Computed values

Within AM05, the S_As defect (next to 3 Ga and 1 In) in In3Ga4As2Sb5 (#1) (sublattice concentration 1/4) (remark: doubtful: it includes the strain energy of another functional's geometry) is found to have a ΔE_sub of 0.00 eV. The P_Se defect (next to 2 Ca and 4 La) in CaLa3Se4 (#65) (sublattice concentration 1/16) was studied in PET-OMAD-S (machine-learned potential), where its ΔE_sub equals 0.47 eV. Within vdW-DF, the Cl_Se defect (next to 1 Hg and 3 Mg) in ordered Mg0.5Hg0.5Se (#31) (sublattice concentration 1/16) (remark: doubtful: it includes the strain energy of another functional's geometry) is found to have a ΔE_sub of -0.46 eV. P substituting for O (5-fold site) in Ca2ZrO4 (Pbam) (1 in 16) was studied in SevenNet-l3i5 (machine-learned potential), where its ΔE_sub equals 6.74 eV. Within DFT (PBEsol), Ru substituting for Co in a sheet of CoO2 (1 in 12) (remark: doubtful) is found to have a ΔE_sub of 0.22 eV. The Se_O defect (site 3 of 5) in B-type scandium oxide (#12) (sublattice concentration 1/27) was studied in MACE-MPA-0 (machine-learned potential), where its ΔE_sub equals 5.82 eV. The Ni_Hf defect (4-fold site) in Hf3Ge2 (#127) (sublattice concentration 1/18) was studied in optB88-vdW (remark: doubtful: it includes the strain energy of another functional's geometry), where its ΔE_sub equals 1.53 eV. The Zn_Ge defect in BaMgAgGe2 (#119) (sublattice concentration 1/18) was studied in optB88-vdW (remark: doubtful: it includes the strain energy of another functional's geometry), where its ΔE_sub equals 0.29 eV. W substituting for Nb (12-fold site) in Nb5Se4 (I4/m) (1 in 15) was studied in MS1 (remark: doubtful: it includes the strain energy of another functional's geometry), where its ΔE_sub equals 1.26 eV. The Pd_Ti defect in alpha-titanium(III) oxide (sublattice concentration 1/16) was studied in MACE-MPA-0 (machine-learned potential), where its ΔE_sub equals 3.71 eV. Within r²SCAN-L, Pb substituting for Mg in MgWPt2 (P4/mmm) (1 in 8) (remark: doubtful: it includes the strain energy of another functional's geometry) is found to have a ΔE_sub of 2.04 eV. The Sc_Ti defect in L21 TiPd2Al (sublattice concentration 1/8) was studied in hybrid DFT (HSE06), where its ΔE_sub equals -1.06 eV. Within DFT (LDA), the Zn_Ga defect (site 2 of 2) in AgGa2Se4 (#82) (sublattice concentration 1/10) (remark: doubtful: it includes the strain energy of another functional's geometry) is found to have a ΔE_sub of 0.84 eV. The Ge_B defect (site 2 of 2) in Al2B3N5 (#44) (sublattice concentration 1/15) was studied in MACE-MPA-0 (machine-learned potential), where its ΔE_sub equals 2.79 eV. Within DFT (r2SCAN), the Ru_Rh defect in RhCo3Al4 (#123) (sublattice concentration 1/4) is found to have a ΔE_sub of 0.60 eV. Sn substituting for Ge (site 1 of 2) in γ-GeSe (P63mc) (1 in 16) was studied in MS0 (remark: doubtful: it includes the strain energy of another functional's geometry), where its ΔE_sub equals -0.14 eV. W substituting for Hf in HfZrCTe (P-3m1) (1 in 8) was studied in DFT (LDA) (remark: doubtful: it includes the strain energy of another functional's geometry), where its ΔE_sub equals 2.62 eV. The W_Nb defect in Nb2Ru6B (#225) (sublattice concentration 1/8) was studied in DFT (r2SCAN), where its ΔE_sub equals 0.88 eV. Mg substituting for Rh in Ti2Rh (I4/mmm) (1 in 9) was studied in hybrid DFT (HSE06), where its ΔE_sub equals 3.17 eV. Within DFT (PBEsol), Se substituting for O (next to 2 Ti) in Ruddlesden-Popper Sr2TiO4 (I4/mmm) (1 in 20) is found to have a ΔE_sub of 6.08 eV. Within DFT (PBEsol), the Cd_Zn defect in Ba4AgZn (#123) (sublattice concentration 1/4) is found to have a ΔE_sub of -0.26 eV. The In_Zn defect (8-fold site) in Ir2AuZn3 (#12) (sublattice concentration 1/12) was studied in r²SCAN+SOC (remark: doubtful: it includes the strain energy of another functional's geometry), where its ΔE_sub equals 0.65 eV. The In_Hg defect (site 2 of 2) in MgHg2Zn3Te6 (#156) (sublattice concentration 1/8) was studied in PET-OMAD-S (machine-learned potential), where its ΔE_sub equals -0.30 eV. Within r²SCAN+rVV10, the Ga_Co defect (site 2 of 2) in Co3Ni (#139) (sublattice concentration 1/24) (remark: doubtful: it includes the strain energy of another functional's geometry) is found to have a ΔE_sub of -0.31 eV.